DFT results

crystal  symmetry  case  functional  energy of hydrolysis to NH3 [eV per H₂O]
MgHfN2  I41/amd  anion: N  r2SCAN meta-GGA  -1.59